Q: What does DFT-PBEsol give for PbZnSi [P6<sub>3</sub>/mmc]?
A: The volume of the conventional unit cell is 125.2 Å³, the number of formula units Z is 2 and the volume per atom is 20.86 Å³.

Q: What does DFT-r2SCAN give for GaSeS [Pmna]?
A: The volume of the conventional unit cell is 292.9 Å³, the number of atoms in the cell is 12 and the volume per atom is 24.41 Å³.

Q: What does DFT-PBEsol give for HfZrBa<sub>2</sub>O<sub>6</sub> [P4/mmm]?
A: The volume of the conventional unit cell is 144.9 Å³, the number of formula units Z is 1 and the volume per atom is 14.49 Å³.

Q: What does DFT-PBEsol give for NbTaBi<sub>2</sub>O<sub>8</sub> [Pm]?
A: The volume of the conventional unit cell is 167.0 Å³, the number of formula units Z is 1 and the volume per atom is 13.92 Å³.

Q: What does PBE+D3 give for In<sub>2</sub>Zn<sub>4</sub>AgCuSe<sub>8</sub> [Amm2]?
A: The volume of the conventional unit cell (32 atoms) is 784.6 Å³.

Q: What does PET-OMat-S (machine-learned potential) give for HfNbO₄ [P-4m2]?
A: The volume of the conventional unit cell is 66.69 Å³ and the number of atoms in the cell is 6.

Task: estimate the PET-OMat-S (machine-learned potential) result for PbSc<sub>2</sub>Si [Pmn2<sub>1</sub>].
Answer: volume of the conventional unit cell 176.7 Å³ and number of atoms in the cell 8

Task: estimate the DFT-r2SCAN result for Hf<sub>4</sub>C<sub>3</sub>N [Pm-3m].
Answer: volume of the conventional unit cell 97.52 Å³ and number of formula units Z 1

Task: estimate the SevenNet-0 (machine-learned potential) result for Al<sub>4</sub>Ag [I4/mmm].
Answer: volume of the conventional unit cell 167.6 Å³ and number of atoms in the cell 10

Task: estimate the r2SCAN+rVV10 result for TlBaVSe4 [P21/m].
Answer: volume of the conventional unit cell 419.9 Å³ and number of formula units Z 2

Q: What does DFT-r2SCAN give for Y7Co2Se2 [Imm2]?
A: The volume of the conventional unit cell is 548.0 Å³, the number of atoms in the cell is 22 and the volume per atom is 24.91 Å³.

Task: estimate the DFT-PBEsol result for RhCsFrF<sub>5</sub> [Pmmm].
Answer: volume of the conventional unit cell 175.6 Å³ and number of formula units Z 1

Q: What does PET-OMat-S (machine-learned potential) give for AlIn2GaS2Se4 [P1]?
A: The volume of the conventional unit cell is 275.9 Å³, the number of formula units Z is 1 and the volume per atom is 27.59 Å³.

Q: What does DFT-r2SCAN give for AgGa2SbS2 [Cmc21]?
A: The volume of the conventional unit cell is 575.5 Å³, the number of formula units Z is 4 and the volume per atom is 23.98 Å³.

Q: What does DFT-r2SCAN give for GaRh<sub>3</sub>Y<sub>3</sub> [Cmcm]?
A: The volume of the conventional unit cell (28 atoms) is 570.6 Å³.

Q: What does DFT (LDA) give for Ga<sub>2</sub>Sr<sub>3</sub>S<sub>6</sub> [I4/mmm]?
A: The volume of the conventional unit cell is 497.3 Å³ and the number of atoms in the cell is 22.